According to r2SCAN, Be₂HfF₈ [P4̄n2] has an epitaxial strain on germanium (001) at the optimal symmetry-conserving lattice match of 12.9 %, a minimum coincidence cell area A_min on Ge(001) (misfit ≤ 2%) of 193 Å², a lattice mismatch strain with Ge(001) for the best simple match that retains symmetry of 12.9 % and a misfit strain for the best simple lattice match to Ge(001) of 12.9 %.